{"compound": "YCuTe2 (01-12)", "space_group": "P3m1, no. 156", "system": "against: Si", "method": "r2SCAN+rVV10", "remark": "a learned potential puts a cut that couldn't be used 0.10 J/m² lower", "surface semilocal ionisation energy [eV]": 4.71, "surface semilocal electron affinity [eV]": 3.94}
{"compound": "aluminum nitride (AlN)", "space_group": "Fm-3m, no. 225", "system": "(100)-oriented surface, against: Si", "method": "r2SCAN+rVV10", "surface semilocal ionisation energy [eV]": 4.84, "surface semilocal electron affinity [eV]": -0.74, "lab value": "AlN (P63mc): surface ionisation energy 9.5 eV (air-exposed epitaxial film, unchanged after sputter and anneal, synchrotron ARUPS); AlN (phase not stated): surface electron affinity 1.9 eV (clean surface, approximate)"}